First-principles data

With r2SCAN+rVV10 with HSE06 band edges, we obtain for a Cu-for-W substitution (Cu$_\text{W}$) in 2H-tungsten diselenide a transition level above valence band (+1/0) of 0.05 eV, a transition level below conduction band (+1/0) of 1.45 eV, a transition level above valence band (0/-1) of 0.68 eV, a transition level below conduction band (0/-1) of 0.82 eV, a transition level above valence band (-1/-2) of 1.06 eV and a transition level below conduction band (-1/-2) of 0.44 eV.

Calculations on an Al-for-Si substitution (Al$_\text{Si}$) in Ac$_{3}$Si$_{2}$S$_{8}$I in C2/c, No. 15 with r2SCAN+rVV10 with HSE06 band edges (remark: further charges may be stable) yield a transition level above valence band (+1/-1) of 0.86 eV and a transition level below conduction band (+1/-1) of 3.14 eV.

Calculations on an interstitial H atom (H$_\text{i}$) in Cd$_{4}$BeS$_{5}$ in I$\bar{4}$, No. 82 with HSE06 hybrid DFT yield a transition level above valence band (+1/-1) of 2.15 eV and a transition level below conduction band (+1/-1) of 0.44 eV.

With HSE06 hybrid DFT, we obtain for a S-for-N substitution (S$_\text{N}$) in Zn(NH$_{3}$)CO$_{3}$ in Pna2$_{1}$, No. 33 a transition level above valence band (+1/-1) of 3.24 eV and a transition level below conduction band (+1/-1) of 2.56 eV.

With HSE06 hybrid DFT, we obtain for a vacancy of Se next to a vacancy of Se in zinc-blende ZnSe in F-43m a transition level above valence band (+4/+2) of 0.44 eV, a transition level below conduction band (+4/+2) of 1.98 eV, a transition level above valence band (+2/0) of 1.41 eV and a transition level below conduction band (+2/0) of 1.01 eV.

Calculations on F on Se's site in CuAlTeSe in Cc with r2SCAN with HSE06 band edges (remark: further charges may be stable) yield a transition level above valence band (+1/-1) of 1.35 eV and a transition level below conduction band (+1/-1) of 0.81 eV.

Calculations on a Pd-for-Hf substitution (Pd$_\text{Hf}$) in ferroelectric orthorhombic hafnium oxide with HSE06 hybrid DFT yield a transition level above valence band (-1/-2) of 2.77 eV, a transition level below conduction band (-1/-2) of 3.31 eV, a transition level above valence band (-2/-3) of 3.82 eV, a transition level below conduction band (-2/-3) of 2.26 eV, a transition level above valence band (-3/-4) of 4.45 eV and a transition level below conduction band (-3/-4) of 1.63 eV.

Calculations on S on O's site in triclinic WO3 in P-1 (site 2i at 0.22 0.03 1.01) with r2SCAN with HSE06 band edges (remark: further charges may be stable) yield a transition level above valence band (+2/0) of 2.33 eV and a transition level below conduction band (+2/0) of 0.64 eV.

With r2SCAN with HSE06 band edges, we obtain for a Se-site vacancy (V$_\text{Se}$) in Cu$_{2}$AlBSe$_{4}$ in I$\bar{4}$, No. 82 a transition level above valence band (+2/0) of 0.45 eV, a transition level below conduction band (+2/0) of 2.19 eV, a transition level above valence band (0/-1) of 1.29 eV, a transition level below conduction band (0/-1) of 1.34 eV, a transition level above valence band (-1/-2) of 1.87 eV and a transition level below conduction band (-1/-2) of 0.77 eV.

With r2SCAN with HSE06 band edges, we obtain for an O-site vacancy (V$_\text{O}$) in Bi$_{3}$(TeO$_{6}$)(BO$_{3}$) in P6$_{3}$, No. 173 (6c (0.21, 0.75, 0.34)) (remark: further charges may be stable) a transition level above valence band (+2/0) of 1.66 eV and a transition level below conduction band (+2/0) of 2.37 eV.

Calculations on Sm on Sn's site in SnS2 in R-3m (site 6c at 0 0 0.44) with r2SCAN+rVV10 with HSE06 band edges (remark: further charges may be stable; 4f levels left out) yield a transition level above valence band (0/-1) of 0.69 eV and a transition level below conduction band (0/-1) of 1.58 eV.

With HSE06 hybrid DFT, we obtain for an Al interstitial (Al$_\text{i}$) in aluminum nitride (AlN) in Fm$\bar{3}$m, No. 225 a transition level above valence band (+3/+2) of 3.01 eV, a transition level below conduction band (+3/+2) of 3.05 eV, a transition level above valence band (+2/+1) of 3.82 eV, a transition level below conduction band (+2/+1) of 2.24 eV, a transition level above valence band (+1/-1) of 5.00 eV and a transition level below conduction band (+1/-1) of 1.06 eV.

Calculations on a C-for-P substitution (C$_\text{P}$) in sodium monophosphide (NaP) in P2$_{1}$2$_{1}$2$_{1}$, No. 19 (Wyck. 4a, frac. coords. 0.11 0.56 0.53) with HSE06 hybrid DFT yield a transition level above valence band (+1/0) of 0.47 eV, a transition level below conduction band (+1/0) of 1.08 eV, a transition level above valence band (0/-1) of 0.89 eV and a transition level below conduction band (0/-1) of 0.66 eV.

With HSE06 hybrid DFT, we obtain for an As-for-Ge substitution (As$_\text{Ge}$) in Ge$_{2}$SiS$_{4}$ in P2$_{1}$/c, No. 14 (4e site (0.03, 0.17, 0.28)) a transition level above valence band (+1/-1) of 1.68 eV and a transition level below conduction band (+1/-1) of 1.36 eV.

With r2SCAN with HSE06 band edges, we obtain for Sc on the Bi site (Sc$_\text{Bi}$) in Sr$_{2}$BiScO$_{6}$ in P2$_{1}$/c, No. 14 a transition level above valence band (-1/-2) of 1.33 eV and a transition level below conduction band (-1/-2) of 2.38 eV.

Calculations on a vanadium-for-Mg substitution in MgZnSeS in P3m1, No. 156 with r2SCAN with HSE06 band edges yield a transition level above valence band (+2/+1) of 0.22 eV, a transition level below conduction band (+2/+1) of 2.64 eV, a transition level above valence band (+1/0) of 1.91 eV and a transition level below conduction band (+1/0) of 0.95 eV.